DFT results

crystal, symmetry, case, method, remark, γ_surf [J/m2]
Ni2ZrAl, Fm-3m, "(110) surface, no spin", r2SCAN, -, 1.76
Pt5InSi (platinum indium silicide), P4/mmm, (1 1 2)-oriented surface, r2SCAN, -, 1.64
SrCaH4 (strontium calcium hydride), Pmn21, "(1 0 0)-oriented surface, 3.7 Å thick film", PBE, -, 0.47
intermetallic HfTa(2 1 0) surface, Pm-3m, -, PBE, -, 1.87
alpha-ZrSi, Pnma, "(100) surface, 3.5 Å film", r2SCAN, doubtful: it includes the strain energy of another functional's geometry, 2.43
Lu2HfO4I2(0 0 1) surface, I4/mmm, -, r²SCAN+D4, -, 0.10
ZnSiAsSb(11-20) surface, R3m, 4.1 Å thick film, PBE, -, 0.45
IrPtSi3, P-3m1, (10-10) surface, r2SCAN, -, 1.22
ScGaAl2P4 (scandium gallium aluminum phosphide), P4/mmm, "(1 1 0)-oriented surface, 12.9 Å thick film", r²SCAN+rVV10, -, 0.76
TiGaSb (titanium gallium antimonide), Fdd2, "(1 0 0)-oriented surface, 3.9 Å thick film", PET-OMat-S (machine-learned potential), -, 0.97
WIrO4 (tungsten iridium oxide), Cmmm, "(0 1 0)-oriented surface, 6.8 Å thick film", MACE-MPA-0 (machine-learned potential), -, 0.79
Yb2MgSi2, P4/mbm, (210) surface, r²SCAN+rVV10, -, 1.48